Computed values

r2SCAN gives CNi6W6 [Fd-3m, #227] a modulus of elasticity in shear of 150 GPa, an E-modulus of 387 GPa, a ν of 0.29, a theoretical density of 15.3 g/cm3, a bulk modulus of elasticity of 314 GPa and a universal anisotropy factor AU of 0.03.